Q: What does PBEsol+DMFT give for Hf2RhAu3 (space group P4mm)?
A: The max. long-lived d moment (PM state) is 0.103 Bohr magnetons, the maximum short-time (τ = 0) d-shell moment is 1.197 Bohr magnetons and the quasiparticle mass enhancement is 1.049.

Q: What does PBEsol+DMFT give for Al2Ru3W (space group P4/mmm, #123)?
A: The max. long-lived d moment (PM state) is 0.071 Bohr magnetons, the maximum short-time (τ = 0) d-shell moment is 1.476 Bohr magnetons and the quasiparticle mass enhancement is 1.088.

Q: What does PBEsol+DMFT give for Al2AgNi (space group Fm-3m, #225)?
A: The max. long-lived d moment (PM state) is 0.024 Bohr magnetons, the maximum short-time (τ = 0) d-shell moment is 0.921 Bohr magnetons and the quasiparticle mass enhancement is 1.076.

Task: estimate the PBEsol+DMFT result for Ni2PtCo2Mn3 (space group Fmm2, #42).
Answer: max. long-lived d moment (PM state) 3.182 Bohr magnetons and maximum short-time (τ = 0) d-shell moment 3.426 Bohr magnetons

Q: What does PBEsol+DMFT give for a (101) slab of AuPt4 (~10 Å slab cut parallel to {531} of the cubic parent structure, with Ni occupying the outermost Pt sites)?
A: The max. long-lived d moment (PM state) is 0.775 Bohr magnetons and the maximum short-time (τ = 0) d-shell moment is 1.054 Bohr magnetons.

Q: What does PBEsol+DMFT give for WMoS4 (space group Cm)?
A: The max. long-lived d moment (PM state) is 0.035 Bohr magnetons and the maximum short-time (τ = 0) d-shell moment is 1.720 Bohr magnetons.

Task: estimate the PBEsol+DMFT result for MoNb2O6 (space group P-31m, #162) (P-31m site ordering, fraction of unlike pairs = 33%).
Answer: max. long-lived d moment (PM state) 0.267 Bohr magnetons, maximum short-time (τ = 0) d-shell moment 1.690 Bohr magnetons and quasiparticle mass enhancement 1.244

Q: What does PBEsol+DMFT give for CuO (cupric oxide) (space group P42/mmc, #131)?
A: The max. long-lived d moment (PM state) is 0.830 Bohr magnetons and the maximum short-time (τ = 0) d-shell moment is 0.936 Bohr magnetons.

Task: estimate the PBEsol+DMFT result for Pt2Fe2V (space group C2/m, #12) (-1% axial strain in the [010] direction).
Answer: max. long-lived d moment (PM state) 1.693 Bohr magnetons, maximum short-time (τ = 0) d-shell moment 2.353 Bohr magnetons and quasiparticle mass enhancement 2.880

Q: What does PBEsol+DMFT give for RhTi2Sr3O9 (space group P-3m1, #164)?
A: The max. long-lived d moment (PM state) is 0.676 Bohr magnetons and the maximum short-time (τ = 0) d-shell moment is 1.389 Bohr magnetons.

Q: What does PBEsol+DMFT give for NbCl4 (space group C2/m)?
A: The max. long-lived d moment (PM state) is 0.054 Bohr magnetons and the maximum short-time (τ = 0) d-shell moment is 1.519 Bohr magnetons.

Q: What does PBEsol+DMFT give for a neutral scandium-site vacancy in Rh4ScMg (space group F-43m, #216) (cell size N_atoms = 24)?
A: The max. long-lived d moment (PM state) is 0.131 Bohr magnetons and the maximum short-time (τ = 0) d-shell moment is 1.229 Bohr magnetons.

Q: What does PBEsol+DMFT give for Cu2Pt2Co (space group P-3m1, #164) (+2.4% [0001] uniaxial strain, lateral dimensions fixed)?
A: The max. long-lived d moment (PM state) is 1.805 Bohr magnetons and the maximum short-time (τ = 0) d-shell moment is 1.952 Bohr magnetons.

Q: What does PBEsol+DMFT give for Mn2AlSi2 (space group P-3m1) (remark: not the ground state)?
A: The max. long-lived d moment (PM state) is 1.278 Bohr magnetons, the maximum short-time (τ = 0) d-shell moment is 2.240 Bohr magnetons and the quasiparticle mass enhancement is 2.616.

Q: What does PBEsol+DMFT give for GaV2S4 (space group I41/amd, #141) (+2% [110] uniaxial strain, lateral dimensions fixed)?
A: The max. long-lived d moment (PM state) is 2.394 Bohr magnetons and the maximum short-time (τ = 0) d-shell moment is 2.693 Bohr magnetons.

Q: What does PBEsol+DMFT give for AlNbTi (space group Imm2, #44)?
A: The max. long-lived d moment (PM state) is 0.148 Bohr magnetons, the maximum short-time (τ = 0) d-shell moment is 1.764 Bohr magnetons and the quasiparticle mass enhancement is 1.146.